Computed values

Crystal; Space group; Functional; Spectral width of the hyperbolic regime [eV]; Average interband dielectric loss factor ε″ over the 800–2500 nm band
Ag₄SrSi₂; Cmmm; r2SCAN meta-GGA; 0.00; 18
CuRuZr₄; Cmmm; r2SCAN meta-GGA; 0.00; 49
Al₂Au₄Ba₃; C2/m; r2SCAN meta-GGA; 0.00; 36
CaMg9Ag2; I41/amd; r2SCAN meta-GGA; 0.00; 58
Ga₂In₂Ca₃; C2/m; r2SCAN meta-GGA; 0.43; 23
MnNi2Ir; I-4m2; r2SCAN meta-GGA; 0.00; 70
Zn₅PtLa₂; Cmcm; r2SCAN meta-GGA; 0.00; 57
InNi₂La₂; P4/mbm; r2SCAN meta-GGA; 0.00; 41
SrPtAl; P4/nmm; r2SCAN meta-GGA; 0.31; 20
ZnPtMg; Cmcm; r2SCAN meta-GGA; 0.00; 23
Al₃InPt₄Sr₂; P4̄m2; r2SCAN meta-GGA; 0.00; 40
Zn₂AgFe; P4/mmm; r2SCAN meta-GGA; 0.00; 40
Al₂Ag₂Sr; I4/mmm; r2SCAN meta-GGA; 0.00; 30
In₃RhMgCa; Pmma; r2SCAN meta-GGA; 0.00; 25
CaLa2Pd4Al3; P-4m2; r2SCAN meta-GGA; 0.00; 37
AgMnOTe; P4/nmm; r2SCAN meta-GGA; 1.23; 3.7
AlZnNi₃Ca; P2/m; r2SCAN meta-GGA; 0.00; 37
Mo₅V₆Ge; Immm; r2SCAN meta-GGA; 0.00; 66
Zn₂PtMg; Pmmn; r2SCAN meta-GGA; 0.00; 36
SrLaSe2; R-3m; r2SCAN+rVV10; 0.00; 3.1
ZnCuSr; P6̄m2; r2SCAN meta-GGA; 0.00; 21
Au₂PoS; Cm; r2SCAN+rVV10; 0.02; 9.8
ZnNi₂Sr; R3m; r2SCAN meta-GGA; 0.11; 17
Ni₂BaGe; R3̄m; r2SCAN meta-GGA; 0.79; 11